monoclinic C12H10N2NiO4 (C2/c) was studied in r²SCAN+rVV10, where its stiffness coefficient c11 equals 21.9 GPa, its stiffness coefficient c12 equals 9.8 GPa, its stiffness coefficient c13 equals 10.2 GPa, its stiffness coefficient c22 equals 14.5 GPa, its stiffness coefficient c23 equals 12.9 GPa and its stiffness coefficient c33 equals 15.1 GPa.
Within r²SCAN with HSE06 band edges, Sb substituting for Bi (Sb_{Bi}) in cubic DyPdBi (F-43m) (in the growth that favours it most) is found to have a defect formation energy at mid-gap of 0.02 eV.
tetragonal AcCdSbO (P4/nmm) was studied in r2SCAN meta-GGA, where its average Bader volume per Ac atom equals 24.3 Å3, its average Bader volume per Cd atom equals 21.7 Å3, its average Bader volume per Sb atom equals 37.4 Å3 and its average Bader volume per O atom equals 15.1 Å3.
Within r²SCAN + SOC, triclinic PdTeCl2 (P-1) is found to have a spin splitting of the valence band of 0.00 meV, a k-linear spin-splitting coefficient of the valence band of 0.00 eV Å, a spin-orbit-induced spin splitting in the conduction band of 0.00 meV and a spin-splitting strength α in the conduction band of 0.00 eV Å.